Calculations on chkalovite (Na₂BeSi₂O₆) with DFT (r2SCAN) yield a number of 3p electrons per silicon atom in filled states of 0.9, a DOS-weighted average of E − E_VBM over occupied Si 3p states of -4.12 eV, a number of 2p electrons per oxygen atom in filled states of 5.2 and a DOS-weighted average of E − E_VBM over occupied O 2p states of -2.32 eV.

With DFT (r2SCAN), we obtain for interfacial gallium impurity on silicon lattice sites, PtSi(001) on Si(001) (0.84×10¹⁴ per cm²) (remark: an idealized interface; this method failed its lab check) an energy of segregation from the silicon interior to the interface of -1.19 eV, an E_seg (relative to bulk PtSi) of 0.04 eV and a transfer energy from bulk Si to bulk PtSi of -1.23 eV.

Calculations on Zr₅Tl [P-62m, No. 189] with r2SCAN-L (remark: doubtful: it includes the strain energy of another functional's geometry) yield an E_f of 0.00 eV/atom.

Calculations on AgGaGeSe₄ [I-4, No. 82] with DFT (PBEsol) yield an E_f of -0.35 eV/atom.

With DFT (r2SCAN), we obtain for Sc₂SSe₂ [Immm, No. 71] a me* of 0.46 m_0.

Calculations on InBiO₄ [Cmcm, No. 63] (on the lattice of InVO4) with r2SCAN+rVV10 yield a calculated energy gap of 0.40 eV.

Calculations on BaSrN6Cl2 [Pm] with LAK (remark: doubtful) yield a hole conductivity effective mass (directional harmonic mean) of 6.614 m_0.

With r2SCAN+rVV10, we obtain for RbPdAuCl₆ [Cm, No. 8] an E_f of -0.96 eV/atom.

With hybrid DFT (HSE06), we obtain for ordered ZnTe₀.₁₂₅Se₀.₈₇₅(110) surface [F-43m, No. 216] (Zn₄Se₄ termination above Zn₄TeSe₃, from the bulk band edges) a conduction band minimum below the vacuum level of 3.94 eV.

With rev-vdW-DF2, we obtain for MnIr3O8 [R-3m] (+2% uniaxial strain along [11-20], other dimensions held) a magnetic moment per atom of 0.20 μB/atom.

Calculations on CaMgBr₄ [P2/m, No. 10] with r2SCAN+rVV10 yield a hole effective mass perpendicular to the ab plane of 0.59 m_0, a b-axis hole mass mh,b of 3.3 m_0 and an effective mass of holes in the a direction of 3.6 m_0.

Calculations on Ni₂GaSe₂S [Cc, No. 9] with hybrid DFT (HSE06) yield a calculated min. direct gap of 1.20 eV.

Calculations on Ca₄Cu₂Ag₅ [P2/m, No. 10] with DFT (r2SCAN) yield a shear modulus G of 20.0 GPa, a tensile modulus of 52.9 GPa, a negative ratio of transverse to axial strain of 0.32, a calculated density of 5.52 g/cm^3, a bulk modulus −V(∂P/∂V) of 49.5 GPa and a universal anisotropy index (5G_V/GR + KV/KR − 6) of 0.51.

With r2SCAN+rVV10, we obtain for Ta₂Fe₂SnTe [P-4m2, No. 115] a K0 of 189 GPa.

With r2SCAN+rVV10, we obtain for KReCl₆ [F-43m, No. 216] an optical absorption per unit volume of a small spherical particle in water between 400 and 700 nm of 8.1 μm²/μm³ and an optical absorption per unit volume of a small spherical particle in water between 700 and 1350 nm of 0.82 μm²/μm³.

Calculations on CsAsSe2 [Pbca] with r2SCAN+rVV10 yield a magnitude of e²qQ/h at the As site of 150 MHz and a highest As NQR frequency of 76.0 MHz.

With DFT (r2SCAN), we obtain for FeIr₇(100) surface [Fm-3m, No. 225] (FeIr₃ termination above 4 Ir) a WF of 5.35 eV.

With DFT (PBEsol), we obtain for Nb₂TiMoC₄(100) surface [I-4m2, No. 119] (11.0 Å film) an E_surf of 1.61 J/m².

Calculations on Ti4CoCu8Al3 [P4/mmm] with optB88-vdW yield a magnetic moment per atom of 0.25 μB/atom.

Calculations on Pd4As [P-421c] with DFT (PBEsol) yield a lowest ω_opt(Γ) (< 0 if imaginary) of 63.50 1/cm.

Calculations on P-3m1 SrMg2N2(0001) on R-3m B6As(0001) with r2SCAN+rVV10 yield a work of separation (WoS) of 2.49 J/m², a minimum distance across the interface d_min of 1.36 angstrom and an interface dipole of -2.70 eV.

With DFT (r2SCAN), we obtain for Y₈GaSe₄S₃ [R-3m, No. 166] a Se 4p-band center vs. EF (occupied states) of -4.85 eV, a number of 3p electrons per sulfur atom in filled states of 4.6 and a S 3p-band center vs. EF (occupied states) of -5.48 eV.

Calculations on KLiSi₂O₅ [P2₁, No. 4] (at 600 K) with DFT (r2SCAN) yield a median speed of heat-carrying phonons along the highest-κ direction of 2.0 km/s and a median lifetime of heat-carrying phonons along the direction of highest thermal conductivity of 0.47 ps.

Calculations on La3Cu28ScO48 [R3] with r2SCAN+U yield a V/N of 9.6 Å3/atom.